{"compound": "Hf2Ga", "space_group": "I4/mcm, No. 140", "method": "DFT-r2SCAN", "shear modulus G [GPa]": 71, "modulus of elasticity in tension [GPa]": 179}
{"compound": "Ti3Nb3Sb2", "space_group": "R32, No. 155", "method": "DFT-PBE", "shear modulus G [GPa]": 44, "modulus of elasticity in tension [GPa]": 120}
{"compound": "OsReO6", "space_group": "Fm-3m", "method": "DFT-r2SCAN", "shear modulus G [GPa]": 133.1, "modulus of elasticity in tension [GPa]": 341}
{"compound": "ThIr3Si2", "space_group": "Imma, No. 74", "method": "DFT-r2SCAN", "shear modulus G [GPa]": 110, "modulus of elasticity in tension [GPa]": 284}
{"compound": "Ti4Sb3", "space_group": "I-43d, No. 220", "method": "DFT-PBE", "shear modulus G [GPa]": 59, "modulus of elasticity in tension [GPa]": 148}
{"compound": "Zr3O", "space_group": "R-3c, No. 167", "method": "DFT-PBE", "shear modulus G [GPa]": 58, "modulus of elasticity in tension [GPa]": 152}
{"compound": "Co2AlB2", "space_group": "Cmmm, No. 65", "method": "DFT-r2SCAN", "shear modulus G [GPa]": 123, "modulus of elasticity in tension [GPa]": 314}
{"compound": "TcGaSi", "space_group": "P4/nmm, No. 129", "method": "DFT-r2SCAN", "shear modulus G [GPa]": 156, "modulus of elasticity in tension [GPa]": 371}
{"compound": "K2Ti2O5", "space_group": "C2/m, No. 12", "method": "r²SCAN+rVV10", "shear modulus G [GPa]": 35, "modulus of elasticity in tension [GPa]": 89}
{"compound": "CaTl3", "space_group": "I4/mmm, No. 139", "method": "DFT-r2SCAN", "shear modulus G [GPa]": 12.9, "modulus of elasticity in tension [GPa]": 34.6}
{"compound": "V3SiB5", "space_group": "Cmcm, No. 63", "method": "DFT-PBE", "shear modulus G [GPa]": 218, "modulus of elasticity in tension [GPa]": 511}
{"compound": "YSF", "space_group": "Pnma", "method": "DFT-r2SCAN", "shear modulus G [GPa]": 53.2, "modulus of elasticity in tension [GPa]": 133}
{"compound": "BiFeO3", "space_group": "R3m, No. 160", "method": "r²SCAN+U", "shear modulus G [GPa]": 33, "modulus of elasticity in tension [GPa]": 90}
{"compound": "ZnCN2", "space_group": "Fdd2, No. 43", "method": "r²SCAN+rVV10", "shear modulus G [GPa]": 26, "modulus of elasticity in tension [GPa]": 69.9}
{"compound": "Mg2ScO2(BO3)", "space_group": "P2/m, No. 10", "method": "DFT-r2SCAN", "shear modulus G [GPa]": 90, "modulus of elasticity in tension [GPa]": 228}
{"compound": "Hf2HgSe", "space_group": "P63/mmc, No. 194", "method": "DFT-r2SCAN", "shear modulus G [GPa]": 47, "modulus of elasticity in tension [GPa]": 125}